C2H4N4O2S2 (P21/c, no. 14) by r²SCAN+rVV10 -> volume of the unit cell 626.1 Å³, number of formula units Z 4, volume per atom 11.18 Å³
CWZr (P3m1, no. 156) by DFT-PBEsol -> cell volume (Z = 1) 42.33 Å³